Simulation summary

MgSiAsP (No. 24), vacancy on the Si sublattice (V_Si)
functional: r2SCAN with HSE06 band edges
remark: further charges may be stable
number of unpaired electrons (q = +2): 0.00
number of unpaired electrons (q = +1): 1
number of unpaired electrons (q = 0): 0.00
number of unpaired electrons (q = -2): 0.00
number of unpaired electrons (q = -3): 1

oxovanadium(V) phosphate (VO(PO4)) (No. 15)
functional: r2SCAN meta-GGA
P–O nearest-neighbor distance: 1.52 Å
V–O nearest-neighbor distance: 1.80 Å